Task: estimate the r2SCAN+rVV10 result for triclinic RbCa(OH)$_3$ [P1].
Answer: calculated E$_g$ (direct) 4.65 eV

Q: What does r2SCAN+rVV10 give for tetragonal CaIn$_4$Cl$_6$ [P4/mnc]?
A: The calculated E$_g$ (direct) is 2.01 eV.